hybrid DFT (HSE06) gives tin incorporated on the indium sublattice in In5Bi3S12 in C2/m, #12 (4i site at (0.4, 0, 0.01)) a (-/+) level relative to the valence band maximum of 1.58 eV and a (-/+) level's depth below the conduction band minimum of 0.50 eV.
hybrid DFT (HSE06) predicts that fluorine incorporated on the oxygen sublattice in M-type TaYO4 (8f (0.16, 0.29, 0.66)) has a (0/+) level relative to the valence band maximum of 4.77 eV, a (0/+) level's depth below the conduction band minimum of 0.95 eV, a (-/0) level relative to the valence band maximum of 4.97 eV and a (-/0) level's depth below the conduction band minimum of 0.74 eV.